First-principles data

[PET-OMat-S+D3(BJ) (machine-learned potential)] trigonal C4PbSi3 (space group P3m1, trigonal): unit cell volume (Z = 1) = 96.36 Å³, volume per atom = 12.04 Å³
[MACE-MPA-0 (machine-learned potential)] CSi2O6 (space group C2): unit cell volume = 193.0 Å³, number of atoms in the cell = 18, volume per atom = 10.72 Å³
[GGA-PBEsol] tetragonal Cl2FRb (space group P4/mmm, tetragonal): cell volume (Z = 1) = 106.1 Å³
[rev-vdW-DF2] trigonal Hg2SeTe (space group P3m1, trigonal): cell volume V = 269.3 Å³, number of formula units Z = 2
[GFN1-xTB (tight binding)] tetragonal Ga8N7Sb (space group I-42m, tetragonal): volume of the conventional unit cell = 463.3 Å³, number of formula units Z = 2
[r2SCAN+rVV10] tetragonal CrMg2PSe (space group P4/nmm, tetragonal): unit cell volume = 177.4 Å³, number of atoms in the cell = 10
[r2SCAN meta-GGA] monoclinic RhScZr4 (space group C2/m, monoclinic): cell volume V (Z = 2) = 254.3 Å³
[MACE-MPA-0 (machine-learned potential)] orthorhombic Ge2O6Ti (space group C222, orthorhombic): cell volume = 324.7 Å³, number of formula units Z = 2
[WC] cubic Mg3Na2Te4 (space group P-43m, cubic): unit cell volume (Z = 1) = 303.8 Å³, volume per atom = 33.76 Å³
[r2SCAN meta-GGA] tetragonal Cu2La2Pd5 (space group P4/mmm, tetragonal): cell volume V (Z = 1) = 164.1 Å³
[r2SCAN+rVV10] monoclinic I3Pt (space group C2/c, monoclinic): unit cell volume = 1061 Å³, number of formula units Z = 8
[GGA-PBEsol] orthorhombic N4ScV3 (space group Cmmm, orthorhombic): volume of the conventional unit cell (16 atoms) = 143.7 Å³, volume per atom = 8.981 Å³